a-S0.83Ge0.17 by r2SCAN+rVV10 (remark: a learned potential made the glass) => ⟨Z*⟩ of Ge 2.37 e, ⟨Z*⟩ of S -0.49 e
CdMnSi in P4/nmm, with the lattice vectors of MgMnSi by hybrid DFT (HSE06) => calculated bandgap energy 0.0 eV
CaMg3Se4 in Cm by TM => volume 28 Å³/atom
MnPd8 in I4/mmm by DFT (r2SCAN) => electronic DOS in a window of about ±0.2 eV centered on the Fermi energy 0.879 states/eV per atom, near-EF spin polarization -21.81 %, largest local magnetic moment (spin contribution) 4.114 Bohr magnetons
HfTaNb2Ni4Si8 in I4mm, ferromagnetic (101) sheets with alternating magnetization by DFT (r2SCAN) => electronic DOS in a window of about ±0.4 eV centered on the Fermi energy 0.544 states/eV per atom, largest local magnetic moment (spin contribution) 0.147 Bohr magnetons
Pd8AuAl2 in C2/m by DFT (r2SCAN) => G-modulus 49.8 GPa, Young's modulus 136 GPa, Poisson's ratio (μ) 0.37, mass per unit volume 11.2 g/cc, modulus of hydrostatic compression 171 GPa, universal anisotropy index A^U 1.2
Au2AgGa in P2_1/c by DFT (r2SCAN) => Vzz(Ag) 1.32 ×10²¹ V/m², EFG asymmetry parameter η at the Ag site 0.94, Vzz(Ga) 5.89 ×10²¹ V/m², EFG asymmetry parameter η at the Ga site 0.32, Ga quadrupolar coupling magnitude 24.3 MHz, position of the highest-frequency peak in the gallium NQR spectrum 12.4 MHz
V3GeC in Cmcm by DFT (r2SCAN) => incompressibility 212 GPa
ordered LaSb0.5As0.25P0.25 in P2/m by r2SCAN+rVV10 => spectral position of the reflectivity minimum 560 nm, reflectivity at the dip wavelength 31 %
LaYAsTe in R3m by r2SCAN+rVV10 => volume 29 Å³/atom
Sc5Ru4In in P4/mmm by hybrid DFT (HSE06) (remark: doubtful: it includes the strain energy of another functional's geometry) => enthalpy of formation -0.7 eV per atom
ScSeCl in Pmmn by rVV10 (remark: doubtful) => reciprocal of the direction-averaged inverse hole effective mass 0.543 m_0